Formula, Symmetry, Theory, Remark, Net magnetic moment [μB/formula unit]
GeNCl, P3m1, rev-vdW-DF2, -, 0.00
Sc2Ni6B, Fm-3m, r²SCAN, the magnetic order is undecided, 0.85
MgCrV(PO4)2F2, P1, r²SCAN+U, -, 5.00
La4SbTe7, P-4m2, PBEsol, -, 0.00